Simulation summary

Mg3Ir2Cu (Cmmm) was studied in r2SCAN+rVV10, where its unit cell volume (12 atoms) equals 175.5 Å³.

Within PET-OMAD-S (machine-learned potential), Rb2PdSe2 (Immm) is found to have a unit-cell volume of 286.4 Å³ and a number of atoms in the cell of 10.

Within r²SCAN, Al2Rh (P4/mmm) is found to have a unit-cell volume of 50.44 Å³ and a number of formula units Z of 1.

La2Y3 (R-3m) was studied in r²SCAN, where its unit cell volume (hexagonal axes) equals 519.1 Å³, its number of formula units Z equals 3 and its volume per atom equals 34.60 Å³.

Within GGA-PBEsol, GdNiAl (P-62m) is found to have a volume of the conventional unit cell (Z = 3) of 160.2 Å³ and a volume per atom of 17.80 Å³.

WTe3O12 (Pmm2) was studied in r2SCAN+rVV10, where its cell volume V (16 atoms) equals 182.4 Å³.

CsRbPdC2 (P3m1) was studied in LDA, where its cell volume V (Z = 1) equals 128.5 Å³ and its volume per atom equals 25.69 Å³.

Within PBEsol+D3(BJ)-ATM, Mg2TlAl (F-43m) is found to have a volume of the conventional unit cell (Z = 4) of 338.2 Å³.

Ga12PoS11 (P31m) was studied in HSE06+D3, where its cell volume (24 atoms) equals 523.7 Å³.

Rb3Li2HgF9 (P-3m1) was studied in r²SCAN, where its unit cell volume equals 228.2 Å³, its number of atoms in the cell equals 15 and its volume per atom equals 15.21 Å³.

Within MACE-MPA-0 (machine-learned potential), CsAg3S2 (C2/m) is found to have a volume of the conventional unit cell of 607.3 Å³, a number of atoms in the cell of 24 and a volume per atom of 25.31 Å³.

Within r²SCAN, MgPt(BO3)2 (R-3) is found to have a unit cell volume (hexagonal axes) of 276.6 Å³ and a number of formula units Z of 3.

LiTaO2 (P63/mmc) was studied in r2SCAN+D4, where its unit cell volume equals 75.28 Å³, its number of formula units Z equals 2 and its volume per atom equals 9.410 Å³.

NaBeP (P63/mmc) was studied in SCAN, where its cell volume V (Z = 2) equals 101.2 Å³ and its volume per atom equals 16.87 Å³.

Zr4CuRh (P4/mmm) was studied in GGA-PBEsol, where its cell volume V equals 112.8 Å³ and its number of formula units Z equals 1.

Within r²SCAN, Lu2Zr3O9 (P1) is found to have a volume of the unit cell (Z = 1) of 170.7 Å³.

Within r²SCAN, CaZrP2 (R-3m) is found to have a unit cell volume (hexagonal axes) of 255.6 Å³ and a number of atoms in the cell of 12.

TaNb3BiN3 (Cm) was studied in GGA-PBEsol, where its unit cell volume equals 235.1 Å³ and its number of atoms in the cell equals 16.

ScInN2 (P3m1) was studied in r²SCAN, where its cell volume V equals 60.04 Å³ and its number of formula units Z equals 1.

CoRhBO4 (Pnma) was studied in PBE+U, where its cell volume V equals 271.9 Å³ and its number of formula units Z equals 4.

Within r2SCAN+rVV10, K2UNpS4 (P2/m) is found to have a unit cell volume of 215.0 Å³, a number of atoms in the cell of 8 and a volume per atom of 26.88 Å³.

Within r²SCAN, CaCrNiP2 (F222) is found to have a unit cell volume (Z = 4) of 313.8 Å³.

KAuCl2 (C2/m) was studied in MS-B86bl, where its cell volume V equals 346.4 Å³ and its number of atoms in the cell equals 8.

BaAgP (P63/mmc) was studied in r2SCAN+rVV10, where its cell volume equals 154.3 Å³ and its number of atoms in the cell equals 6.